First-principles data

Within rev-vdW-DF2, Lu₅In₃ intermetallic [P6₃/mcm] is found to have a unit cell volume (16 atoms) of 423.4 Å³ and a volume per atom of 26.46 Å³. Within DFT (r2SCAN), NiCuSi2 [P-3m1] is found to have a cell volume V of 53.08 Å³ and a number of formula units Z of 1. S5 Te1 Ti1 W2 [Cm] was studied in GFN1-xTB (tight binding), where its unit cell volume equals 312.0 Å³ and its number of atoms in the cell equals 18. Ge1 O6 Pb1 Sr2 [P4/mmm] was studied in DFT (PBEsol), where its unit cell volume equals 132.1 Å³ and its number of atoms in the cell equals 10. NaLiSiB3 [P-3m1] was studied in DFT (r2SCAN), where its cell volume equals 167.3 Å³ and its number of formula units Z equals 2. Within CHGNet 0.3.0 (machine-learned potential), the tin sulfide SnS [Pnma] (remark: doubtful: it relaxed to a cell whose proportions differ from the given one's by over 8%) is found to have a unit cell volume of 205.9 Å³ and a number of formula units Z of 4. Within DFT (r2SCAN), L21 LuCo₂Sn is found to have a unit cell volume (16 atoms) of 257.3 Å³. Al1 As1 O4 [I4₁md] was studied in DFT (r2SCAN), where its conventional cell volume equals 215.3 Å³ and its number of formula units Z equals 4.